- Co₂CuAl₅ (Pm): r2SCAN meta-GGA volume of the conventional unit cell (8 atoms) 103.5 Å³